Crystal	Symmetry	Functional	Result
ScTaO4 (scandium tantalate)	Cmc21	r2SCAN meta-GGA	volume of the unit cell (Z = 4) 303.4 Å³
CsBiTe2	R-3m	r2SCAN+rVV10	volume of the conventional unit cell (hexagonal axes) 484.7 Å³; number of atoms in the cell 12
Zr2CoPdCu	P21/m	r2SCAN meta-GGA	cell volume 166.1 Å³; number of formula units Z 2
Ga2AlAsTe3	Cm	HSE06 hybrid DFT	conventional cell volume 404.7 Å³; number of atoms in the cell 14
BaPdAs2	Cmcm	GGA-PBEsol	cell volume 363.6 Å³; number of atoms in the cell 16; volume per atom 22.73 Å³
Ni3N4	Fd-3m	GGA-PBEsol	unit cell volume 490.0 Å³; number of formula units Z 8
NbNi5	F-43m	DFT-LDA	cell volume (24 atoms) 268.2 Å³
Tl5O2I	P21/m	r2SCAN+rVV10	cell volume (Z = 2) 424.6 Å³; volume per atom 26.54 Å³
Mn3Al4Si2C2	C2/c	r2SCAN meta-GGA	volume of the conventional unit cell 552.6 Å³; number of atoms in the cell 44
CsVO3	Pbcm	PBE+D3	conventional cell volume (Z = 4) 390.0 Å³; volume per atom 19.50 Å³
GdIn	P4/mmm	r2SCAN meta-GGA	volume of the unit cell 53.80 Å³; number of atoms in the cell 2
Ca(BF4)2	C2/m	r2SCAN meta-GGA	volume of the conventional unit cell (22 atoms) 282.7 Å³; volume per atom 12.85 Å³